DFT results

Calculations on a Hf–Si defect pair (HfY–SiY) in cubic yttria (Ia-3) with HSE06 (remark: shallow levels aren't counted) yield a highest stable charge of 3 e and a lowest stable charge of -2 e. Calculations on Zn2CoTa2O8 (C2/c) with HSE06 yield a calculated least direct gap of 4.38 eV and a calculated band gap with spin-orbit coupling of 4.18 eV. With r²SCAN, we obtain for HfTa6P4 (P-6m2) a density of states within about 0.4 eV of the Fermi level of 0.615 states/eV per atom. Calculations on tin(II) sulfide (P21/m) (under biaxial strain of -1% in the (001) plane) with rSCAN (remark: doubtful: the gap is so narrow that the bands may be inverted) yield a hole mass (harmonic mean over directions) of 0.149 m_e. In the lab, unstrained SnS (orthorhombic, Pnma) shows a hole mass of 0.95 m_e (density-of-states). With PBEsol, we obtain for GePtS3Se (C2/m) a bulk modulus of 54 GPa. Calculations on scheelite-type barium tungstate (I41/a) with r²SCAN yield a mean Bader basin volume (Ba) of 23.9 Å³, a mean Bader basin volume (W) of 10.9 Å³ and a mean Bader basin volume (O) of 16.6 Å³. Calculations on Ba2PdAuBi2 (P-6m2) with r²SCAN+rVV10 yield a nearest neighbours (Au–Bi) of 2.77 Å, a nearest neighbours (Pd–Bi) of 2.77 Å and a nearest neighbours (Ba–Pd) of 3.62 Å. Calculations on Zr5CuBi3 (P63/mcm) with r²SCAN+rVV10 yield a density of 9.77 g/cm³, an energy above competing phases of -70 meV/atom, a cohesive energy of 5.14 eV/atom and a states at Fermi level of 0.49 per eV per atom. With r²SCAN, we obtain for langasite-type CNGS a vibrational free energy (50 K) of 75 meV/atom, a vibrational free energy (100 K) of 74 meV/atom, a vibrational free energy (200 K) of 65 meV/atom, a vibrational free energy (298 K) of 49 meV/atom, a vibrational free energy (600 K) of -35 meV/atom and a vibrational free energy (1000 K) of -199 meV/atom. Calculations on BaAgBi3 (Pmn21) with r²SCAN+rVV10 yield a states at the Fermi level per eV per atom of its element (Ba 5d) of 0.28, a states at the Fermi level per eV per atom of its element (Ag 4d) of 0.062, a states at the Fermi level per eV per atom of its element (Bi 6s) of 0.032 and a states at the Fermi level per eV per atom of its element (Bi 6p) of 0.53. Calculations on YAuGa3 (I-4m2) with r²SCAN yield a unscreened plasma energy of free electrons of 4.47 eV, a least unscreened plasma energy over polarisations of 3.29 eV, a lowest plasmon of 14.21 eV, an interband onset of 0.33 eV, a sunlight absorbed by an opaque piece of 40 % and a daylight through a 10 nm film of 16 %. With r²SCAN+U, we obtain for CaMg6MnO8 (P4/mmm) a free path beyond which half of the heat is carried at 300 K by the Boltzmann equation in r2SCAN+U of 78.6 nm and a share of the heat-carrying phonons' scattering that is by four-phonon collisions at 300 K by the Boltzmann equation in r2SCAN+U of 7.9 %. With r²SCAN, we obtain for Mg3Rh2ZnIn3 (P-62m) an interband ε2 (0.5 eV) of 103, an interband ε2 (0.75 eV) of 62, an interband ε2 (1 eV) of 41, an interband ε2 (1.25 eV) of 34, an interband ε2 (1.5 eV) of 22 and an interband ε2 (2 eV) of 15. With r²SCAN with HSE06 band edges, we obtain for Si-site Zn (ZnSi) in beta-silicon nitride (remark: further charges may be stable) an emission width at 300 K (electron capture at charge -1) of 0.65 eV. With r²SCAN+rVV10, we obtain for glassy Zr0.85La0.15O1.4N0.35 (remark: a learned potential made the glass; this method failed its lab check; its conductivities tend to be low) a Allen-Feldman thermal conductivity (600 K) of 1.06 W/(m K). With HSE06, we obtain for TlGaTeO6 (P-31c) a calculated least direct gap of 2.17 eV, a calculated band gap with spin-orbit coupling of 2.13 eV and a calculated least direct gap with spin-orbit coupling of 2.17 eV.